Within PBEsol, Pt4ZnCd2Al (Fmm2) is found to have a unit cell volume (32 atoms) of 493.7 Å³ and a volume per atom of 15.43 Å³.
TaPt (Pmma) was studied in PET-OMAD-S (machine-learned potential), where its volume of the conventional unit cell (4 atoms) equals 63.69 Å³ and its volume per atom equals 15.92 Å³.
Within PET-OMAD-S (machine-learned potential), Sc2YAlN4 (P4/mmm) is found to have a unit cell volume of 91.79 Å³ and a number of formula units Z of 1.
Bi2Te3 (R-3m) was studied in PBE+D3(BJ), where its cell volume (hexagonal axes) equals 501.3 Å³ and its number of formula units Z equals 3.